Crystal	Space group	Functional	Plasma energy [eV]	Fermi-surface rms average of vF [×10⁵ m/s]	ρλ [×10⁻¹⁶ Ω m²]	Lowest Drude plasma frequency [eV]	ωp,max [eV]	Resistivity scaling figure of merit ρλ for the best axis [×10⁻¹⁶ Ω m²]
Sc2Se	Cmcm	r2SCAN meta-GGA	2.45	2.67	23.6	1.63	3.10	16.0
BaAuAl2Ge	I4mm	r2SCAN meta-GGA	3.87	6.84	23.8	2.01	4.52	17.7